Calculated properties

silicon dioxide (SiO2) in P21/c, no. 14, +0.75% biaxial strain parallel to (100) by PBEsol -> static dielectric constant 4.0 [experimental value: unstrained SiO2 (phase not stated): static permittivity = 3.9]
RbNa5P2 in Immm, no. 71 by r2SCAN+rVV10 -> field gradient Vzz (Rb) 7.36 ×10²¹ V/m², field gradient's asymmetry (Rb) 0.07, quadrupole coupling size (Rb) 23.7 MHz, highest NQR line (Rb) 11.9 MHz, field gradient Vzz (P) 2.42 ×10²¹ V/m², field gradient's asymmetry (P) 0.50
B2 iron monosilicide(111) surface, outermost layer Si, subsurface Fe and, on the other side, outermost layer Fe, subsurface Si by r2SCAN -> mean surface energy 2.51 J/m², mean tensile surface stress averaged over directions 3.5 N/m
AgHS in Aem2 by LDA -> formation energy -0.21 eV per atom
MgSb2O2(PO4)2 in P1, no. 1 by r2SCAN -> hole mass (at 19° from [111]) 0.90 m_e, hole mass (along [01−1]) 3.4 m_e, hole mass (at 22° from [1−10]) 8.0 m_e
W2SO5 in P4mm, no. 99, +1% biaxial strain parallel to (110) by r2SCAN -> volume 18.4 Å³ per atom
Gd7O12 in R-3, no. 148, 600 K by r2SCAN -> median free path (heat carriers) 11 nm, median speed (heat carriers) 2.5 km/s, median lifetime (heat carriers) 3.6 ps
Cu3Au2Zn8 in Cmmm, no. 65 by r2SCAN -> unscreened plasma energy of free electrons 6.92 eV, least unscreened plasma energy over polarisations 6.70 eV, lowest plasmon 10.41 eV, plasmonic quality −ε1/ε2 at 633 nm 2.1, sunlight absorbed by an opaque piece 18 %, daylight through a 10 nm film 30 %
Pd2As/ZnO (000-1) contact by r2SCAN with HSE06 band edges (remark: this method failed its lab check) -> electron barrier 1.26 eV, hole barrier 1.24 eV
AgAuIn2O4 in P-6m2, no. 187, gold vacancy by r2SCAN with HSE06 band edges -> transition level above valence band (0/-1) 0.42 eV, transition level below conduction band (0/-1) 0.31 eV
La2Zn4SnGe3 in C222, In substituting for Ge (4-fold site), 1 in 9 by HSE06 -> density of states within about 0.4 eV of the Fermi level 0.293 states/eV per atom
rhombohedral barium bismuthate by r2SCAN with spin–orbit coupling (remark: The undoped crystal's own electrons and holes change the coefficient by 10 μV/K or more up to 10¹⁸ per cm³ at 300 K, up to 10²⁰ at 600 K and up to 10²⁰ at 900 K, and the second set's often at heavier doping and lower temperature too. Those values, of which some even have their sign reversed, hang on the gap, and on giving electrons and holes the same relaxation time. r2SCAN usually makes a gap too narrow. HSE06 gives these bands a gap of 0.67 eV) -> undoped Seebeck coefficient (300 K) -165 μV/K, undoped Seebeck coefficient (600 K) -85 μV/K, undoped Seebeck coefficient (900 K) -65 μV/K
Zr5Zn2 in C2/c, no. 15 by r2SCAN -> interband ε2 (0.5 eV) 71, interband ε2 (0.75 eV) 53, interband ε2 (1 eV) 48, interband ε2 (1.25 eV) 39, interband ε2 (1.5 eV) 33, interband ε2 (2 eV) 26
Mg2CrPd9 in P4/mmm, no. 123 by r2SCAN -> shear modulus 49.2 GPa, Young's modulus 133 GPa, Poisson ratio 0.35, density 9.74 g/cm³, hydrostatic bulk modulus 151 GPa, universal anisotropy index 1.3
ferrous iodide (FeI2) in P-3m1, no. 164 by HSE06 -> volume 36.3 Å³ per atom
Ti3GeC(010) surface in Cmcm, no. 63, outermost layer 2 Ti, subsurface Ti and, on the other side, outermost layer 2 Ge, subsurface 2 Ti by r2SCAN -> mean surface energy 2.34 J/m², mean tensile surface stress averaged over directions 1.0 N/m